Simulation summary

Y2Sc3GaN6 (space group Pm) by PET-OMAD-S (machine-learned potential) => conventional cell volume 143.0 Å³, number of formula units Z 1, volume per atom 11.92 Å³
zirconium hafnium boride ZrHf2B6 (space group P6/mmm, No. 191) by LDA => conventional cell volume 87.02 Å³, number of atoms in the cell 9